1. Be8 S5 Se3 (Cm, #8): DFT-HSE06 magnetic moment 0.00 μB per formula unit